Compound; System; Method; Energy relative to the unstrained cell [meV/atom]; Mean in-plane stress, positive in tension [N/m]
IrO₂ (iridium oxide); nanosheet, under an in-plane biaxial strain of +0.5%; MACE-MPA-0 (machine-learned potential); 0.645; 0.726